Computed values

WC-type molybdenum mononitride was studied in PBEsol, where its volume of the conventional unit cell (Z = 1) equals 19.83 Å³.
Within r2SCAN+U, monoclinic FeZnBi2O6 (Pm) is found to have a unit cell volume (Z = 1) of 132.3 Å³.
Within r2SCAN, Na2CdO2 (P21/c) is found to have a unit-cell volume (20 atoms) of 303.0 Å³.
Within PET-MAD-S 1.6 (machine-learned potential), monoclinic SiSn (Cm) is found to have a unit cell volume of 322.7 Å³ and a number of formula units Z of 6.
Within r2SCAN+rVV10, trigonal Ag2TlCsTe2 (P-3m1) is found to have a unit cell volume (6 atoms) of 196.1 Å³.
Within PET-OMat-S (machine-learned potential), hexagonal CuNiSrGe (P63mc) is found to have a conventional cell volume of 160.9 Å³ and a number of formula units Z of 2.
Within r2SCAN, hexagonal Al3Cu2Tb (P6/mmm) is found to have a unit cell volume (Z = 1) of 98.52 Å³ and a volume per atom of 16.42 Å³.
tetragonal Co4Ca2Ge3P (P4mm) was studied in r2SCAN, where its volume of the unit cell equals 154.9 Å³ and its number of atoms in the cell equals 10.
Within r2SCAN, rhombohedral Fe5Mn3 (R32) is found to have a volume of the conventional unit cell (hexagonal axes) of 317.0 Å³ and a number of atoms in the cell of 24.
triclinic C14H11CdClN4S (P-1) was studied in r2SCAN+rVV10, where its volume of the conventional unit cell (Z = 2) equals 716.2 Å³ and its volume per atom equals 11.19 Å³.
monoclinic CuYTe2 (P21/m) was studied in r2SCAN+rVV10, where its cell volume (Z = 2) equals 219.4 Å³.
Within PET-OMAD-S (machine-learned potential), alpha-ZrSi (Pnma) is found to have a unit-cell volume of 138.3 Å³ and a number of atoms in the cell of 8.
Within PBE, trigonal Al3PAs2 (P3m1) is found to have a unit cell volume (6 atoms) of 135.5 Å³.
trigonal AlGa2BSb4 (P3m1) was studied in BLYP, where its volume of the unit cell equals 230.4 Å³ and its number of atoms in the cell equals 8.
cubic Ti4O (Pm-3m) was studied in mBEEF, where its conventional cell volume (5 atoms) equals 70.89 Å³.
Within rigid-ion Morse (force field), hexagonal GeTiO4 (P63mc) is found to have a volume of the unit cell of 264.2 Å³ and a number of atoms in the cell of 12.